DFT results

According to HSE06, tetragonal Ga₄AsPSb₂ [I-4] has a density of 5.217 g/cc, an average nearest-neighbor distance ⟨dNN⟩ of 2.465 angstrom, an a of 5.859 angstrom, a unit-cell parameter c of 11.65 angstrom, an average distance between As and its 4 nearest neighbours of 2.473 angstrom and an average distance between P and its 4 nearest neighbours of 2.394 angstrom.